{"compound": "Pb4SnS3TeSe", "space_group": "Imm2, No. 44", "method": "DFT-PBEsol", "conventional cell volume (Z = 2) [Å³]": 548.4}
{"compound": "CaSnN2", "space_group": "Pna2_1, No. 33", "method": "r²SCAN+rVV10", "unit cell volume (16 atoms) [Å³]": 260.8, "volume per atom [Å³]": 16.30}
{"compound": "Co4Mn3Al", "space_group": "Im-3m", "method": "DFT-PBEsol", "unit cell volume [Å³]": 177.3, "number of formula units Z": 2, "volume per atom [Å³]": 11.08}
{"compound": "NiPS3 (nickel phosphorus trisulfide)", "space_group": "C2/m, No. 12", "method": "r²SCAN+rVV10", "volume of the conventional unit cell [Å³]": 370.6, "number of atoms in the cell": 20}
{"compound": "Cu2HfS3", "space_group": "P2_1/m, No. 11", "method": "hybrid DFT (HSE06)", "volume of the unit cell [Å³]": 235.6, "number of atoms in the cell": 12, "volume per atom [Å³]": 19.63}
{"compound": "Zr3GeO8", "space_group": "Pmmm, No. 47", "method": "DFT-PBEsol", "volume of the conventional unit cell [Å³]": 143.9, "number of atoms in the cell": 12}
{"compound": "Zr2Si2SO7", "space_group": "Cm, No. 8", "method": "DFT (r2SCAN)", "unit cell volume [Å³]": 296.5, "number of formula units Z": 2}
{"compound": "cubic barium zirconate", "space_group": "Pm-3m, No. 221", "method": "MACE-MPA-0 (a learned potential that was trained on PBE), at its own relaxed structure and not DFT's", "unit cell volume [Å³]": 77.10, "number of formula units Z": 1}
{"compound": "Ga2AlN3", "space_group": "Cm, No. 8", "method": "MACE-MPA-0 (machine-learned potential)", "cell volume V (Z = 4) [Å³]": 271.8}
{"compound": "Ti4CoIrAl4", "space_group": "P-1, No. 2", "method": "SevenNet-l3i5 (machine-learned potential)", "cell volume [Å³]": 148.9, "number of atoms in the cell": 10}
{"compound": "AuCuIn2Te4", "space_group": "I-42m, No. 121", "method": "HISS", "unit cell volume [Å³]": 501.8, "number of atoms in the cell": 16}
{"compound": "trigonal platinum dibismuthide", "space_group": "P31m, No. 157", "method": "PET-OMat-S (machine-learned potential)", "volume of the unit cell (9 atoms) [Å³]": 246.2, "volume per atom [Å³]": 27.35}
{"compound": "TaSi2 (tantalum disilicide)", "space_group": "Pnma, No. 62", "method": "DFT-PBEsol", "unit cell volume [Å³]": 181.4, "number of atoms in the cell": 12}
{"compound": "YSc2C2", "space_group": "P-3m1, No. 164", "method": "HISS", "unit cell volume (Z = 1) [Å³]": 92.08}
{"compound": "fluorite hafnium oxide", "method": "revPBE", "volume of the unit cell [Å³]": 133.1, "number of atoms in the cell": 12, "volume per atom [Å³]": 11.09}
{"compound": "BiAlN2", "space_group": "P4/mmm, No. 123", "method": "MACE-MPA-0 (machine-learned potential)", "unit cell volume (Z = 1) [Å³]": 55.63, "volume per atom [Å³]": 13.91}
{"compound": "Rb4HfTe4", "space_group": "I-42m", "method": "DFT (r2SCAN)", "unit cell volume (18 atoms) [Å³]": 1066}
{"compound": "Li3VS2Se2", "space_group": "Cmm2, No. 35", "method": "DFT (r2SCAN)", "cell volume [Å³]": 441.0, "number of formula units Z": 2}
{"compound": "LuScInF7", "space_group": "Immm", "method": "SevenNet-0 (machine-learned potential)", "volume of the unit cell [Å³]": 632.1, "number of formula units Z": 4}
{"compound": "EuCdGeSe4", "space_group": "Ama2, No. 40", "method": "vdW-DF2", "volume of the conventional unit cell [Å³]": 850.1, "number of formula units Z": 4, "volume per atom [Å³]": 30.36}
{"compound": "Zr2PdNiCu2In2", "space_group": "P-4m2", "method": "r²SCAN+rVV10", "conventional cell volume [Å³]": 130.2, "number of atoms in the cell": 8}
{"compound": "PbAlSbO6", "space_group": "P312, No. 149", "method": "r²SCAN+rVV10", "cell volume V [Å³]": 114.2, "number of formula units Z": 1}
{"compound": "TaN2", "space_group": "Pcca", "method": "DFT (r2SCAN)", "unit cell volume (Z = 4) [Å³]": 118.9}
{"compound": "Y2HfP3", "space_group": "I4/mmm, No. 139", "method": "MACE-MPA-0 (machine-learned potential)", "unit cell volume [Å³]": 251.0, "number of formula units Z": 2, "volume per atom [Å³]": 20.91}
{"compound": "AlGa5N6", "space_group": "P-6m2", "method": "PBE+D3(BJ)", "unit cell volume (Z = 1) [Å³]": 156.9, "volume per atom [Å³]": 13.08}
{"compound": "Y3ScPt4", "space_group": "P4/mmm, No. 123", "method": "r²SCAN+SOC", "cell volume V [Å³]": 161.6, "number of atoms in the cell": 8}
{"compound": "SiC (silicon carbide)", "space_group": "P6_3/mmc, No. 194", "method": "PET-OMat-S (machine-learned potential)", "volume of the conventional unit cell (Z = 2) [Å³]": 33.94}
{"compound": "CuO", "space_group": "P42/mmc", "method": "SevenNet-l3i5 (machine-learned potential)", "cell volume V [Å³]": 44.53, "number of atoms in the cell": 4}
{"compound": "LaCo2AsN", "space_group": "Cmcm, No. 63", "method": "DFT (r2SCAN)", "unit cell volume [Å³]": 292.4, "number of formula units Z": 4}
{"compound": "TaNb2VC3", "space_group": "R3m, No. 160", "method": "DFT-PBE", "unit-cell volume (hexagonal axes) [Å³]": 249.9, "number of formula units Z": 3, "volume per atom [Å³]": 11.90}
{"compound": "MgPbSe2", "space_group": "P-3m1, No. 164", "method": "vdW-DF3-opt2", "unit cell volume (Z = 1) [Å³]": 99.49, "volume per atom [Å³]": 24.87}
{"compound": "chalcopyrite CaGeN2", "method": "DFT (r2SCAN)", "unit-cell volume (16 atoms) [Å³]": 210.1, "volume per atom [Å³]": 13.13}